Computed values

Compound, Space group, Case, Theory, Result, measured
AgCd₂GaSe₄, No. 121, -, r2SCAN meta-GGA, D_calc 5.555 g cm⁻³; mean NN distance 2.509 Å; a-axis length 6.082 Å; lattice parameter c 11.61 Å; mean Ga-site bond distance (CN = 4) 2.420 Å, AgCd2GaSe4 (orthorhombic wurtzite superstructure): density = 5.763 g/cm³ (calculated from lattice parameters)
CsK₂AsO₄(100) surface, No. 121, slab thickness = 6.4 Å, r2SCAN meta-GGA, surface ionization energy 4.30 eV, -
RbCdTiCl6, Cc, -, HSE06 hybrid DFT, highest Ti on-site moment magnitude within atom-centered spheres 0.83 Bohr magnetons, -
K2SrRu2O7, I4/mmm, -, HSE06 hybrid DFT, theoretical Eg^dir 1.87 eV, -